1. barium vanadium oxide Ba2V2O5 (P4/mmm, tetragonal): r2SCAN+U Re(ε) at 633 nm 4.4, imaginary dielectric function ε2(633 nm) 0.54
2. ErH3 (P-3c1): DFT (r2SCAN) Re(ε) at 633 nm 8.8, imaginary dielectric function ε2(633 nm) 0.26
3. copper tin antimonide CuSnSb2 (I-42d, tetragonal): r2SCAN+rVV10 Re(ε) at 633 nm 4.0, imaginary dielectric function ε2(633 nm) 8.0
4. lanthanum scandium nickel silicide LaScNi2Si4 (Amm2, orthorhombic): DFT (r2SCAN) Re(ε) at 633 nm 3.4, imaginary dielectric function ε2(633 nm) 19